First-principles data

* zinc-blende SnC (F-43m): PBEsol (remark: doubtful) static permittivity 14.2
* MnTiO3 (R3c): r2SCAN+U, with HSE06's ε∞ static permittivity 29.5 [measured: MnTiO3 (R-3): static permittivity 20.4 (ceramic, microwave frequency)]
* Sr2Fe2OSe2F2 (I4/mmm): r2SCAN and HSE06 static permittivity 15.1
* Mn5O8 (C2/m): r2SCAN+U and HSE06 static permittivity 13.9
* GdCr3(BO3)4 (R32): r2SCAN+U and HSE06 static permittivity 10.5
* CdZn2O3 (Cc): r2SCAN static permittivity 10.8
* YAlTiO5 (Pbam): r2SCAN static permittivity 15.0
* CuAu2PS4 (P1): r2SCAN static permittivity 10.1
* pyrochlore neodymium ruthenate: PBEsol+U static permittivity 20.3
* MnSO3·3H2O (P21/c): r2SCAN+U+rVV10 and HSE06 static permittivity 6.0
* AlIn2B3P3Sb3 (P31m): PBEsol (remark: doubtful) static permittivity 12.9
* TlMnAs3S6 (P31c): r2SCAN and PBEsol+U static permittivity 14.4
* ZnTiF6 (R-3): r2SCAN static permittivity 8.6
* neodymium oxybromide (NdOBr) (P4/nmm): r2SCAN static permittivity 11.8
* PdSnSe3 (C2/m): r2SCAN and r2SCAN+rVV10 static permittivity 10.9
* chalcopyrite cadmium germanium phosphide (I-42d): PBE static permittivity 15.6 [measured: static permittivity 12.02 (chalcopyrite)]